{"formula": "rhombohedral SrSiO3", "sg": "R-3c, no. 167", "xc": "DFT-r2SCAN", "electron band mass [m₀]": 0.48}
{"formula": "hexagonal Na3P", "sg": "P63/mmc, no. 194", "xc": "DFT-r2SCAN", "electron band mass [m₀]": 0.15}
{"formula": "trigonal RbKMnCl6 (rubidium potassium manganese chloride)", "sg": "P312, no. 149", "xc": "r2SCAN+U+rVV10", "electron band mass [m₀]": 8.90}
{"formula": "TlMoHBr6", "sg": "C2", "xc": "r2SCAN+U+rVV10", "electron band mass [m₀]": 20.00}
{"formula": "monoclinic C10H24N2NiO6", "sg": "C2, no. 5", "xc": "r2SCAN+rVV10", "electron band mass [m₀]": 36.00}
{"formula": "K2NaAlF6", "sg": "Fm-3m", "xc": "DFT-r2SCAN", "electron band mass [m₀]": 0.53}
{"formula": "monoclinic HgBi2O4 (mercury bismuth oxide)", "sg": "C2/m, no. 12", "xc": "HISS", "remark": "doubtful", "electron band mass [m₀]": 0.92}
{"formula": "SiBr4", "sg": "C2/c", "case": "at 8 GPa", "xc": "r2SCAN+D3(BJ)", "electron band mass [m₀]": 1.16}